Computed values

With r2SCAN+U, we obtain for triclinic AgMo3O16P3 (space group P-1) a T_N of 3.3 K, a T_MF of 16 K and a T_CW of -12 K. With PBEsol, we obtain for tetragonal Al3Ni2Co3Ti2 (space group P4mm) (at a pressure of 4 GPa) (remark: doubtful: the run may have ended in a false, metastable or unconverged electronic or spin state) a total magnetic moment per atom of 0.00 Bohr magnetons per atom.